hybrid DFT (HSE06) run on bismuth(III) fluoride (#63), (1 0 0) surface, film thickness 9.5 Å finished: calculated band gap E_g = 6.06 eV
hybrid DFT (HSE06) run on In2Al2PAs3 (#115) finished: calculated band gap E_g = 1.67 eV
GW (G₀W₀@r²SCAN) run on barium yttrium oxide (#63), using the BaLa2O4 cell parameters finished: calculated band gap E_g = 4.72 eV
hybrid DFT (HSE06) run on SbGa3Se4Te2 (#8), -0.8% [100] uniaxial strain finished: calculated band gap E_g = 1.36 eV
hybrid DFT (HSE06) run on NbMoO4 (Cmmm) finished: calculated band gap E_g = 0.90 eV
hybrid DFT (HSE06) run on RhPt5Al4 (P4/mmm) finished: calculated band gap E_g = 0.00 eV
hybrid DFT (HSE06) run on C15H21BrO (P21) finished: calculated band gap E_g = 5.49 eV
optB88-vdW run on InAlP2 (Pmm2) finished: calculated band gap E_g = 1.38 eV [measured: Al0.5In0.5P (alloy, F-43m): smallest direct gap = 2.61 eV (film, 6e+17 carriers per cm³, p-type cladding layer in laser structure, photoreflectance)]
hybrid DFT (HSE06) run on MgPd2Sb2 (#59) finished: calculated band gap E_g = 0.00 eV
DFT (r2SCAN) run on TiMoSi (#62) finished: calculated band gap E_g = 0.00 eV
vdW-DF3-opt2 run on barium zirconium selenide (#62) finished: calculated band gap E_g = 0.37 eV
mBEEF run on Ta4Ni3PtSi4 (#215) finished: calculated band gap E_g = 0.00 eV
r²SCAN-L run on As4SeO7 (P-1), on the lattice of P4SeO7 finished: calculated band gap E_g = 1.91 eV
HSEsol run on Ti2MoAu (#123), (1 1 0) surface, film thickness 4.5 Å finished: calculated band gap E_g = 0.00 eV
hybrid DFT (HSE06) run on MgHF (#31) finished: calculated band gap E_g = 6.05 eV
r²SCAN+rVV10 run on C6H3ClN2O5 (P21) finished: calculated band gap E_g = 1.81 eV
hybrid DFT (HSE06) run on Al2In2AsBi3 (#25) finished: calculated band gap E_g = 0.00 eV
DFT (r2SCAN) run on SrCaRh (Cmce) finished: calculated band gap E_g = 0.00 eV
hybrid DFT (HSE06) run on BaCa5As4 (#12) finished: calculated band gap E_g = 1.31 eV
hybrid DFT (HSE06) run on Ba0.7Ca1.3CuO3 (Immm), random alloy finished: calculated band gap E_g = 2.98 eV
DFT (r2SCAN) run on MgRu5Al6 (Immm) finished: calculated band gap E_g = 0.00 eV
HISS run on GeSeTe (#71), at p = 4.5 GPa finished: calculated band gap E_g = 0.00 eV
HSE06+D3 run on CaPo (Fm-3m) finished: calculated band gap E_g = 1.93 eV
mBEEF run on BaAg2ZnPb (Imm2) finished: calculated band gap E_g = 0.00 eV
hybrid DFT (HSE06) run on LiMg2AlS4 (#31) finished: calculated band gap E_g = 4.95 eV
DFT (r2SCAN) run on BaSrCa5Bi2SiO6 (#63) finished: calculated band gap E_g = 1.37 eV
hybrid DFT (HSE06) run on neodymium(III) carbodiimide (#12) (remark: 4f levels left out) finished: calculated band gap E_g = 3.57 eV
hybrid DFT (HSE06) run on potassium chlorite (#63) finished: calculated band gap E_g = 3.97 eV
HISS run on Mg4ZnS2Se3 (#44) finished: calculated band gap E_g = 4.08 eV
hybrid DFT (HSE06) run on Ca3Tm2UN6 (C2/m) (remark: 4f levels left out) finished: calculated band gap E_g = 2.80 eV
hybrid DFT (HSE06) run on Li2ScAsSe4 (#10) finished: calculated band gap E_g = 1.65 eV
PBEsol+SOC run on C4H16Cl4FeN2 (#14), at p = 2 GPa finished: calculated band gap E_g = 0.00 eV